Calculated properties

r2SCAN+U+rVV10 predicts that a (1 0 -1)-oriented K2Pd2V2OS7 surface [P2_1] (remark: perhaps lowered by a distortion) has a surface energy of 0.8 J m⁻².
HSE06+D3 gives Cr7C3 [Pnma] a m_spin(Cr) of 2.76 μB.
PBEsol gives CsNiIrCl6 [P312] (remark: doubtful) an electron band mass of 5.23 m_0.
WC predicts that TiCo [Pm-3m] has a density of states within about 0.4 eV of the Fermi energy of 1.102 states/eV per atom, a spin polarisation near the Fermi level of 14.19 % and a maximum site-projected spin moment of 0.780 μB.
r²SCAN predicts that CuTaF6 [I4/m] (remark: has imaginary modes) has an ε∞ of 3.32, an optical refractive index of 1.82, a birefringence Δn of 0.147, a normal-incidence reflectance below the band gap of 0.085, an electronic polarisability of 13.5 Å³ per formula unit and a wavenumber of the highest-lying longitudinal polar phonon of 634 1/cm.
r2SCAN+U gives FrZnVP6O18 [P1] a conduction-band density-of-states effective mass of 10 m_0, an effective density of states at the conduction band edge at 300 K of 8.5e+20 cm^-3, an energy offset of the next same-spin conduction band of 1.87 eV, an energy distance to the bottom of the conduction band of opposite spin of 1.24 eV, a hole effective mass mp* of 22 m_0 and a density-of-states mass md* for holes of 9.4 m_0.
HSE06 + spin-orbit coupling predicts that electron carriers in AlSiP [P3m1] has a thermoelectric power at 900 K and a carrier density of 1e+18 cm⁻³ of -645 uV/K, a thermoelectric power at 900 K and a carrier density of 1e+19 cm⁻³ of -448 uV/K, a thermoelectric power at 900 K and a carrier density of 1e+20 cm⁻³ of -256 uV/K and a thermoelectric power at 900 K and a carrier density of 1e+21 cm⁻³ of -109 uV/K.
r²SCAN gives Ba2In5Sn3 [Ibam] a barium electric field gradient (Vzz) of 1.08 ×10²¹ V/m², a ηQ(Ba) of 0.33, an absolute value of the nuclear quadrupole coupling constant of barium of 6.18 MHz and a highest-frequency Ba NQR line of 3.14 MHz.
r2SCAN+rVV10 gives NaTlSr2Br6 [R3] an electron eff. mass (ab plane) of 0.87 m_0 and an electron effective mass along c of 1.3 m_0.
r²SCAN predicts that Mg9NiAg6 [Pm-3m] has a heat of formation of -0.2 eV per atom.
r2SCAN+rVV10 gives YPSe3 [Pna2_1] an atomic volume of 25 Å³/atom.
r2SCAN+rVV10 predicts that MnNi2Bi [P2_1/m] has a mass density of 9.73 g/cc, a ΔE vs. competing phases of 70 meV per atom, a cohesive energy of 4.06 eV per atom and a DOS at the Fermi level of 0.47 per eV per atom.
r²SCAN gives Ti2AgSn [P4/mmm] a ratio of absorption cross-section to particle volume for a small sphere suspended in water at wavelengths of 400 to 700 nm of 16 μm²/μm³ and a ratio of absorption cross-section to particle volume for a small sphere suspended in water at wavelengths of 700 to 1350 nm of 5.0 μm²/μm³.
r2SCAN+rVV10 predicts that C24H20N2O6 [P-1] has a hull distance of 188 meV per atom, a cohesive energy of 5.22 eV per atom and a mass density of 1.51 g/cc.
r²SCAN gives V6PdGa [Pm-3] a C11 of 307 GPa, a C12 of 81.6 GPa and a C44 of 69.5 GPa.
PBEsol predicts that ordered Sr0.25Ca1.75Ni [P1] (under biaxial strain of +4.5% in the (100) plane) has a density of states within about 0.4 eV of the Fermi energy of 0.847 states/eV per atom, an elastic strain energy of 14.63 meV per atom and a ⟨σ∥⟩ (tension positive) of 1.607 GPa.
r²SCAN predicts that Mg3Au2Ga [Immm] has a (ρλ)_max (worst transport axis) of 24.2 ×10⁻¹⁶ Ω m².
r2SCAN+rVV10 gives glassy HfScAlOxNy (Hf:Sc:Al = 70:18:12, O:N = 50:50) (remark: a learned potential made the glass; this method failed its lab check; its conductivities tend to be low) an AF thermal conductivity at 100 K of 0.385 W m-1 K-1, an AF thermal conductivity at 150 K of 0.534 W m-1 K-1, an AF thermal conductivity at 200 K of 0.651 W m-1 K-1, an AF thermal conductivity at 250 K of 0.739 W m-1 K-1, an AF thermal conductivity at 400 K of 0.885 W m-1 K-1 and an AF thermal conductivity at 500 K of 0.931 W m-1 K-1.
PBEsol+DMFT at 600 K with a fixed double counting gives LiFe3PdGa3Al2 [P4/nmm] (double counting: fixed, kelvin: 600) a smaller of the magnetic-ion shares of the valence and conduction band edge states in DMFT, taken as 0 when no gap exists or a wide band sets it of 0.00 %.
r2SCAN+rVV10 predicts that a (3 1 0)-oriented UCl4F surface [I4/m] has a surface energy of 0.1 J m⁻².
PBEsol predicts that Rb2NaIrCl6 [Fm-3m] has an atomic volume of 26 Å³/atom.
r²SCAN gives Tb4ZrAl15 [R-3m] an occupation n_5d per Tb atom of 2.8, an occupied Tb 5d band center relative to the Fermi level of -2.59 eV, an occupation n_4d per Zr atom of 3.4, an occupied Zr 4d band center relative to the Fermi level of -2.41 eV, an occupation n_3p per Al atom of 2.0 and an occupied Al 3p band center relative to the Fermi level of -3.43 eV.
r2SCAN+U gives double perovskite Ba2NiWO6 a highest phonon frequency ω_max of 814 1/cm, a first moment of the normalized phonon density of states of 313 1/cm, a Debye temperature ΘD based on the mean phonon frequency ⟨ω⟩ of 600 K, a largest gap in the phonon spectrum of 86 1/cm, a zero-point vibrational energy of 58.1 meV per atom and an isochoric specific heat capacity (298 K) of 0.328 J/(g K).
r²SCAN predicts that Zr3Cu4P2 [P-62m] has a ħω_p (intraband, unscreened) of 2.92 eV, a minimum Drude plasma frequency over polarization directions of 2.29 eV, a lowest-energy plasmon of 16.97 eV, a total solar absorptance of an opaque surface of 49 %, a visible light transmittance of a 10 nm film of 21 % and a spectral width of the hyperbolic regime of 0.00 eV.